Computed values

* Cu2Ag in P6_3/mmc, #194: r2SCAN meta-GGA conventional cell volume (Z = 2) 82.59 Å³, volume per atom 13.76 Å³